DFT results

formula & functional & remark & result \\
\hline
ZnSnSb₂(100) (I4̄2d)/InSb(100) (F4̄3m) interface, fit 2 & r²SCAN+rVV10 & - & work of separation 1.42 J/m²; shortest distance across 2.63 Å \\
Fm-3m K2SiF6(111) on Fm-3m RbF(100) & r²SCAN+rVV10 & - & work of separation 0.305 J/m²; shortest distance across 2.67 Å; interface dipole 0.348 eV \\
FePd(100) (P4/mmm)/Te(101̄0) (P3₁21) interface & r²SCAN+rVV10 & this method failed a lab check: work of separation & work of separation 2.07 J/m² \\
Cr(110) deposited on BeAl₂O₄(100) & r²SCAN+rVV10 & this method failed a lab check: a work of adhesion's change between two substrates & work of separation 1.85 J/m²; work of adhesion (at most twice the metal's surface energy) 1.85 J/m²; contact angle 114 degrees \\